Calculated properties

Task: estimate the DFT (r2SCAN) result for Y3Ru2Ga9 (Immm).
Answer: K0 111 GPa

Q: What does DFT (r2SCAN) give for Y3NiRh2 (P4/mmm)?
A: The K0 is 106 GPa.

Task: estimate the DFT (r2SCAN) result for Gd2Po2O7 (Fd-3m).
Answer: K0 148 GPa

Task: estimate the DFT (r2SCAN) result for Mo15Se19 (P6_3/m).
Answer: K0 36 GPa

Task: estimate the DFT (r2SCAN) result for cubic spinel ZnIn2S4.
Answer: K0 78 GPa

Task: estimate the DFT (r2SCAN) result for Pb3(BO3)2 (C2/m).
Answer: K0 37 GPa

Task: estimate the hybrid DFT (HSE06) result for ordered Ba0.5Sr0.5Po (P4/mmm).
Answer: K0 27 GPa

Task: estimate the DFT (r2SCAN) result for Ca2Cu(AsO4)2·2H2O (P2_1/c).
Answer: K0 75 GPa

Task: estimate the vdW-DF2 result for cyanospinel K2Zn(CN)4.
Answer: K0 20 GPa

Q: What does r2SCAN+rVV10 give for InSiSe3 (R-3)?
A: The K0 is 33 GPa.

Q: What does r2SCAN+D4 give for (C16H17ONSe)(C16H17O2N) (P1)?
A: The K0 is 9 GPa.

Task: estimate the DFT (r2SCAN) result for Ba2ZrRuO6 (Fm-3m).
Answer: K0 173 GPa